| compound | space group | case | theory | volume [Å³ per atom] |
|---|---|---|---|---|
| AgIn$_2$AsTe$_2$ | I$\bar{4}$m2 | - | r²SCAN+rVV10 | 31.6 |
| ScPd$_2$Zn intermetallic | P4/mmm | - | r2SCAN | 15.7 |
| Nb2ZnC | P63/mmc | - | r2SCAN | 14.5 |
| KNi$_2$Sb$_2$P$_2$ | Immm | - | PBEsol | 22.1 |
| spinel Sn3N4 | Fd-3m | - | r2SCAN | 13.2 |
| Ta$_3$NbGa$_4$ intermetallic | Cm | - | PET-MAD-S 1.6 (machine-learned potential) | 16.4 |
| TiRh$_2$ intermetallic | Cmmm | +1% biaxial strain in the (001) plane | LDA | 13.8 |
| Sr$_2$Ti$_7$O$_{16}$ (strontium titanium oxide) | R$\bar{3}$ | - | r2SCAN | 10.7 |
| AlS$_2$ (aluminum sulfide) | P$\bar{1}$ | - | HSE06+D3 | 23.3 |
| Sr$_2$PdCu$_3$Sn$_4$ intermetallic | P$\bar{4}$m2 | - | r2SCAN | 22.5 |
| Ba$_2$BeH$_6$ (barium beryllium hydride) | P$\bar{3}$m1 | - | r2SCAN | 12.4 |
| Sc$_6$CuTe$_2$ (scandium copper telluride) | P$\bar{6}$2m | - | HISS | 22.0 |